According to r²SCAN, ScSnO₂ (R-3m, rhombohedral) has a unit cell volume (hexagonal axes, Z = 3) of 178.4 Å³.
According to PET-MAD-S 1.6 (machine-learned potential), perovskite-type rubidium niobate (Amm2, orthorhombic) has a unit cell volume (10 atoms) of 138.9 Å³ and a volume per atom of 13.89 Å³.
At the r2SCAN+D3(BJ) level, Sb₆S₄Se₂Te₃ (Cm, monoclinic) shows a unit cell volume (Z = 2) of 837.6 Å³.
According to r²SCAN, ordered Cs₀.₇₅Rb₀.₂₅O₂ (I-42m, tetragonal) has a unit cell volume (24 atoms) of 583.4 Å³.
At the PET-MAD-S 1.6 (machine-learned potential) level, Sc3AsS (P21/m) shows a unit cell volume (Z = 2) of 203.7 Å³ and a volume per atom of 20.37 Å³.
At the r²SCAN level, In₂AlN₃ (Pm, monoclinic) shows a unit cell volume (Z = 2) of 164.3 Å³.
At the HSE06 level, Hf₂CP (P6₃/mmc, hexagonal) shows a unit cell volume of 121.1 Å³ and a number of formula units Z of 2.
According to LDA, CrNbC (P2/m) has a unit cell volume of 68.46 Å³ and a number of formula units Z of 2.
According to r2SCAN+U, Li2Mn3F12 (Cmm2) has a unit cell volume of 389.0 Å³ and a number of atoms in the cell of 34.
According to r2SCAN+U, Ca₁₅Cu₁₆VO₃₂ (Fmm2, orthorhombic) has a unit cell volume of 2988 Å³, a number of formula units Z of 4 and a volume per atom of 11.67 Å³.
According to r²SCAN, TlMo3Se3 (P63/m) has a unit cell volume (Z = 2) of 325.1 Å³ and a volume per atom of 23.22 Å³.
At the r2SCAN+U level, CoMoCl₆ (C2, monoclinic) shows a unit cell volume (Z = 2) of 411.4 Å³ and a volume per atom of 25.71 Å³.
According to PBEsol, manganese disulfide (Pa-3, cubic) has a unit cell volume (Z = 4) of 160.6 Å³.
At the PET-OMAD-S+D3(BJ) (machine-learned potential) level, SrCa₂NP (P4/mmm, tetragonal) shows a unit cell volume of 105.2 Å³ and a number of formula units Z of 1.
According to PBE, IrCu₂ (P-3m1, trigonal) has a unit cell volume (3 atoms) of 39.24 Å³ and a volume per atom of 13.08 Å³.
According to r²SCAN, Sr₂Au₆Sn (Fm-3m, cubic) has a unit cell volume of 857.5 Å³ and a number of formula units Z of 4.
According to PBE, lanthanum arsenide (Cmcm, orthorhombic) has a unit cell volume of 225.4 Å³, a number of atoms in the cell of 8 and a volume per atom of 28.18 Å³.
According to r²SCAN, MnSi3P5 (P1) has a unit cell volume of 142.6 Å³, a number of formula units Z of 1 and a volume per atom of 15.84 Å³.
According to PBEsol, WCrO₆ (P4/nmm, tetragonal) has a unit cell volume (16 atoms) of 222.0 Å³ and a volume per atom of 13.87 Å³.
At the PET-OMat-S (machine-learned potential) level, Y₂InN₃ (I4/mmm, tetragonal) shows a unit cell volume of 171.2 Å³ and a number of formula units Z of 2.
At the r2SCAN+SOC level, BeMgZn₂Te₄ (P-42m, tetragonal) shows a unit cell volume of 226.1 Å³ and a number of formula units Z of 1.
According to SevenNet-0 (machine-learned potential), ZrRuCoSi₂ (I-4m2, tetragonal) has a unit cell volume of 146.9 Å³, a number of formula units Z of 2 and a volume per atom of 14.69 Å³.
According to r²SCAN, rhombohedral Sb (R-3m) has a unit cell volume (hexagonal axes) of 188.9 Å³ and a number of atoms in the cell of 6.
According to r²SCAN, La2Fe5Ge2 (R-3m) has a unit cell volume (hexagonal axes, Z = 6) of 929.9 Å³.